Calculated properties

Formula  Space group  Method  Remark  Result
Zn2InSb2  P-3m1  DFT-LDA  -  volume of the unit cell 117.3 Å³; number of formula units Z 1
Cs3Sb  P6_3/mmc  r²SCAN+rVV10  -  volume of the conventional unit cell 430.6 Å³; number of formula units Z 2
ZnInAsSe  R3m  TM  doubtful: the cell isn't fully relaxed  unit cell volume (hexagonal axes) 305.0 Å³; number of atoms in the cell 12; volume per atom 25.41 Å³
LaRuBN  P4/nmm  r2SCAN meta-GGA  -  unit-cell volume 112.1 Å³; number of atoms in the cell 8
HfBr2I2  Cmmm  rev-vdW-DF2  -  cell volume (Z = 2) 349.5 Å³
Ca2PtIn8  P4/mmm  r2SCAN meta-GGA  -  unit-cell volume 268.3 Å³; number of atoms in the cell 11; volume per atom 24.39 Å³
MgSnH3  Cmcm  DFT (PBEsol)  -  unit cell volume (Z = 4) 240.5 Å³
CsRb3P2Br10  Pmm2  HSE06 hybrid DFT  -  cell volume V 606.8 Å³; number of formula units Z 1
CsVS2  I-42d  r2SCAN meta-GGA  -  conventional cell volume (16 atoms) 475.5 Å³
Nb3Ta2Mo2  R-3m  HISS  -  cell volume V (hexagonal axes, 21 atoms) 359.7 Å³
VCr3  Immm  r2SCAN meta-GGA  -  unit cell volume (Z = 2) 103.3 Å³
antifluorite Rb2S  -  DFT (PBE)  -  conventional cell volume (Z = 4) 480.0 Å³
Ba3PbO5  P4/mmm  r²SCANh  -  volume of the conventional unit cell 168.2 Å³; number of formula units Z 1; volume per atom 18.69 Å³
AgZn7  Fm-3m  r2SCAN meta-GGA  -  cell volume V (Z = 4) 465.6 Å³
KAgSe  P4/nmm  DFT (PBEsol)  -  unit-cell volume 150.5 Å³; number of atoms in the cell 6
Sc3Au2Hg  P4/mmm  HSE06 hybrid DFT  -  unit cell volume (Z = 1) 121.3 Å³; volume per atom 20.21 Å³
Na3TbBi2Se6  C2/m  r²SCAN+rVV10  -  cell volume V 624.7 Å³; number of formula units Z 2; volume per atom 26.03 Å³
ZrNbMo2  Fm-3m  r2SCAN meta-GGA  -  volume of the unit cell (16 atoms) 280.0 Å³
NbMoPt4  Pmmm  PET-OMat-S (machine-learned potential)  -  volume of the conventional unit cell (6 atoms) 94.53 Å³
Mn2FeSb  F-43m  DFT (PBEsol)  doubtful  volume of the conventional unit cell 204.6 Å³; number of formula units Z 4
Sr2SnTiO6  Pmm2  rigid-ion Morse (force field)  doubtful  unit cell volume (10 atoms) 127.8 Å³
Hg2Pb2SSe3  P3m1  SOGGA11  -  cell volume 293.0 Å³; number of formula units Z 1
ordered NiSn1.25Ge0.75  P-43m  r2SCAN meta-GGA  -  cell volume 219.9 Å³; number of atoms in the cell 12; volume per atom 18.32 Å³
KCdAs  P4/nmm  DFT (PBEsol)  -  cell volume V (6 atoms) 161.5 Å³
In2ScAlO4  P-3m1  revPBE  -  cell volume V 110.3 Å³; number of atoms in the cell 8; volume per atom 13.79 Å³
Pb2MgI6  P-31m  SCAN+rVV10  -  unit cell volume 363.4 Å³; number of atoms in the cell 9; volume per atom 40.38 Å³
Mn3Si  Pm-3n  SevenNet-0 (machine-learned potential)  -  volume of the unit cell 88.25 Å³; number of formula units Z 2
GeSb2Se4  R3m  r²SCAN+rVV10  -  cell volume V (hexagonal axes, Z = 3) 545.2 Å³; volume per atom 25.96 Å³
ZrTi6Sn2Si2  R3m  PET-OMAD-S (machine-learned potential)  -  volume of the conventional unit cell (hexagonal axes) 565.6 Å³; number of atoms in the cell 33
CeY2Pt3  Cmcm  r2SCAN meta-GGA  -  conventional cell volume (Z = 4) 545.5 Å³
Zr2IrPtSi2  Pmn2_1  DFT (PBEsol)  -  volume of the conventional unit cell 190.8 Å³; number of formula units Z 2; volume per atom 15.90 Å³
Zr5W2  R-3m  r2SCAN meta-GGA  -  volume of the unit cell (hexagonal axes, Z = 3) 434.9 Å³